Simulation summary

- Al₂InSb₃ in #115: r2SCAN+rVV10 volume of the conventional unit cell (Z = 2) 370.9 Å³
- gamma-nickel: PET-OMat-S (machine-learned potential) volume of the conventional unit cell (4 atoms) 43.06 Å³
- MoTi₃ in #129: r2SCAN meta-GGA volume of the conventional unit cell 133.3 Å³, number of formula units Z 2, volume per atom 16.66 Å³
- magnesium germanium arsenide in #122: HSE06 hybrid DFT volume of the conventional unit cell (16 atoms) 393.9 Å³
- BaSrCu2S2F2 in P4mm: r2SCAN+D4 volume of the conventional unit cell 141.4 Å³, number of formula units Z 1
- W₈CuCa₇O₃₂ in #81: r2SCAN+U+rVV10 volume of the conventional unit cell 599.0 Å³, number of atoms in the cell 48
- PbBiO2Cl in Cmcm: r2SCAN+rVV10 volume of the conventional unit cell 385.1 Å³, number of atoms in the cell 20
- C₈H₂₀I₄N₄Zn in #2: r2SCAN+rVV10 volume of the conventional unit cell 884.3 Å³, number of atoms in the cell 74, volume per atom 11.95 Å³